DFT results

BeCdSeTe (space group P3m1) by PBEsol (remark: doubtful) → average ε∞ 7.412, static refractive index n(0) averaged over directions 2.723
Gd2S3-type Sc2O3 (space group Pnma) by r2SCAN → average ε∞ 5.148, static refractive index n(0) averaged over directions 2.269; vs measured: Sc2O3 (Ia-3): electronic permittivity = 4 (from n squared); Sc2O3 (cubic, Ia-3): refractive index = 1.9943 (at 589 nm)
Sr2IrH5 (space group I4mm) by PBEsol (remark: doubtful) → average ε∞ 7.875, static refractive index n(0) averaged over directions 2.806
MgLiVO4 (space group Cmcm) by r2SCAN → average ε∞ 3.412, static refractive index n(0) averaged over directions 1.847